First-principles data

compound; symmetry; theory; magnetic anisotropy energy (MAE) [meV per magnetic atom]; magnetic anisotropy field HK [T]; magnetic hardness parameter; upper limit of the energy product [kJ/m³]; spin magnetization [T]
rhombohedral B2Fe7Sc3; R-3m; r²SCAN with spin–orbit coupling; 0.060; 1.2; 0.78; 185; 0.96